When TcFe5 [P4/mmm] is calculated with phonons alone in PBEsol, with the spins held in order, at 300 K, the phonon-limited electron mean free path at 300 K is 6.6 nm and the phonon-limited electrical resistivity at 300 K is 14.96 uOhm cm.